According to GFN1-xTB (tight binding), Pb7SSe3Te3 [Cm] has a volume of the unit cell (Z = 2) of 764.7 Å³.
According to r2SCANh, monoclinic Ti15TeO32 [Cm, no. 8] has a volume of the unit cell of 1010 Å³, a number of formula units Z of 2 and a volume per atom of 10.52 Å³.
At the GGA-PBEsol level, hexagonal gold silicide Au2Si [P6_3/mmc, no. 194] shows a volume of the unit cell of 101.5 Å³ and a number of formula units Z of 2.
According to r²SCAN, tetragonal intermetallic Mg3Cu2In [P4/mmm, no. 123] has a volume of the unit cell of 106.3 Å³ and a number of atoms in the cell of 6.
According to MACE-MPA-0 (machine-learned potential), trigonal cobalt palladium nickel silicide CoPdNiSi6 [P3m1, no. 156] has a volume of the unit cell (9 atoms) of 127.7 Å³.
At the GGA-PBEsol level, cubic Sn3SiC4 [P-43m, no. 215] shows a volume of the unit cell of 114.5 Å³ and a number of formula units Z of 1.
According to PET-OMAD-S (machine-learned potential), orthorhombic SSnO4 [Cmmm, no. 65] has a volume of the unit cell (12 atoms) of 132.5 Å³.
At the r²SCAN level, MoPd5Ag2 [I4/mmm] shows a volume of the unit cell (16 atoms) of 247.5 Å³.
At the LDA level, WNbCrN3 [R32] (remark: doubtful) shows a volume of the unit cell (hexagonal axes) of 339.8 Å³ and a number of formula units Z of 6.
According to r²SCAN, tetragonal intermetallic NiPt4Cu4 [I4/mmm, no. 139] has a volume of the unit cell (18 atoms) of 238.3 Å³ and a volume per atom of 13.24 Å³.
According to r²SCAN, Sc3ZnGa2 [Cmcm] has a volume of the unit cell of 464.9 Å³, a number of atoms in the cell of 24 and a volume per atom of 19.37 Å³.
According to LDA, rhombohedral chromium telluride Cr2Te3 [R-3, no. 148] has a volume of the unit cell (hexagonal axes, 30 atoms) of 686.7 Å³.
According to GGA-PBE, In4PO4Cl [C2/m] has a volume of the unit cell of 369.1 Å³ and a number of atoms in the cell of 20.
According to r2SCAN+D4, α-NaOH [Cmcm, no. 63] has a volume of the unit cell of 122.3 Å³, a number of formula units Z of 4 and a volume per atom of 10.19 Å³.
According to GGA-PBE, trigonal Nb2CN [P-3m1, no. 164] has a volume of the unit cell of 43.81 Å³, a number of atoms in the cell of 4 and a volume per atom of 10.95 Å³.
At the MS-PBEl level, W4Ta7Mo5 [P-43m] shows a volume of the unit cell (Z = 1) of 262.6 Å³ and a volume per atom of 16.41 Å³.
According to r²SCAN, monoclinic intermetallic La6FeAg2 [P2_1/c, no. 14] has a volume of the unit cell of 565.7 Å³ and a number of atoms in the cell of 18.
According to r²SCAN, monoclinic intermetallic Ni8Cu3 [C2/m, no. 12] has a volume of the unit cell of 236.1 Å³ and a number of formula units Z of 2.
According to GGA-PBEsol, rhombohedral In4PAs3 [R3m, no. 160] has a volume of the unit cell (hexagonal axes) of 660.7 Å³ and a number of formula units Z of 3.
According to TM, rhombohedral magnesium germanide MgGe2 [R-3m, no. 166] has a volume of the unit cell (hexagonal axes, Z = 3) of 182.7 Å³.
At the r²SCAN level, tetragonal gallium aluminum antimonide GaAl5Sb6 [P-4m2, no. 115] shows a volume of the unit cell (Z = 1) of 353.3 Å³ and a volume per atom of 29.44 Å³.
According to HSE, cubic SnCsCl3 [Pm-3m, no. 221] has a volume of the unit cell of 175.9 Å³, a number of atoms in the cell of 5 and a volume per atom of 35.17 Å³.
At the r²SCAN level, the gallium phosphide GaP shows a volume of the unit cell (Z = 4) of 161.7 Å³.
At the PET-OMat-S (machine-learned potential) level, rhombohedral iron nickel oxide Fe5NiO8 [R-3m, no. 166] (remark: not the ground state) shows a volume of the unit cell (hexagonal axes, Z = 3) of 463.8 Å³.
At the GGA-PBE level, monoclinic HgCd3SeS3 [Pm, no. 6] shows a volume of the unit cell of 216.6 Å³ and a number of atoms in the cell of 8.
According to r²SCAN, orthorhombic strontium calcium tin oxide SrCaSn2O6 [Pmn2_1, no. 31] has a volume of the unit cell of 258.3 Å³, a number of atoms in the cell of 20 and a volume per atom of 12.92 Å³.
At the GGA-PBEsol level, hexagonal vanadium selenide VSe [P6_3/mmc, no. 194] (remark: not the ground state) shows a volume of the unit cell of 66.40 Å³ and a number of formula units Z of 2.
At the HSE level, Ba3As2Sb [P-62m] shows a volume of the unit cell of 461.9 Å³ and a number of formula units Z of 2.
At the r2SCAN+rVV10 level, orthorhombic lithium strontium copper selenide LiSr2Cu3Se4 [Pmc2_1, no. 26] shows a volume of the unit cell of 407.0 Å³ and a number of formula units Z of 2.
At the GGA-PBEsol level, rhombohedral intermetallic AgCuSn [R3m, no. 160] shows a volume of the unit cell (hexagonal axes) of 160.2 Å³, a number of formula units Z of 3 and a volume per atom of 17.80 Å³.
At the r²SCAN level, monoclinic intermetallic Ca3Ga4Al7 [C2/m, no. 12] shows a volume of the unit cell (Z = 2) of 545.7 Å³ and a volume per atom of 19.49 Å³.
At the r2SCAN+rVV10 level, tetragonal gold gallium telluride AuGaTe2 [P-4m2, no. 115] shows a volume of the unit cell of 118.8 Å³ and a number of atoms in the cell of 4.